DFT results

| Formula | Space group | Case | Method | Remark | Result |
|---|---|---|---|---|---|
| LiTcO$_{4}$ | P$\bar{1}$ | - | HSE | - | calculated E$_{g}$^dir 4.81 eV |
| Ba3SrO4 | Cmmm | K on Ba's site, site 2a at 0 0 0 | r²SCAN with HSE06 band edges | further charges may be stable | number of unpaired electrons (q = 0) 1; number of unpaired electrons (q = -1) 0.00 |
| K$_{3}$InP$_{2}$ | Ibam | - | r²SCAN+rVV10 | - | electric field gradient (EFG) V$_{zz}$ at indium nuclei 0.42 ×10²¹ V/m²; In-site field-gradient asymmetry parameter 0.08; magnitude of e²qQ/h at the In site 7.76 MHz; highest NQR transition frequency for In 1.29 MHz; electric field gradient (EFG) V$_{zz}$ at phosphorus nuclei -6.58 ×10²¹ V/m²; P-site field-gradient asymmetry parameter 0.07 |
| NaLi3SiO4 | I41/a | Tm on Na's site | HSE | further charges may be stable; 4f levels left out | (2+/+) defect level above the top of the valence band 5.16 eV; (2+/+) defect level below the bottom of the conduction band 1.31 eV; (+/0) defect level above the top of the valence band 5.66 eV; (+/0) defect level below the bottom of the conduction band 0.82 eV |
| BAs | F-43m | Fe migration by the interstitial mechanism, zinc-blende, charge 0, unpaired electrons: 2 | r²SCAN | - | migration barrier for 3D percolation 2.07 eV |
| Rb$_{3}$Y$_{2}$ScS$_{6}$ | C2/m | - | r²SCAN+rVV10 | - | B/G ratio 1.61; longitudinal sound velocity 5.07 km s⁻¹; sound velocity v$_{T}$ (shear mode) 2.96 km s⁻¹; average elastic wave velocity v$_{m}$ 3.28 km s⁻¹; Debye temperature θ$_{D}$ 330 K; κ$_{L}$,min 0.70 W m⁻¹ K⁻¹ |
| Y$_{5}$InGa$_{2}$ | I4/mcm | - | r²SCAN | - | electron population outside the atomic regions per formula unit 0.04 |
| SrLa$_{2}$Pt$_{2}$ | P4/mbm | - | r²SCAN | - | ΔH$_{f}$ -0.9 eV per atom |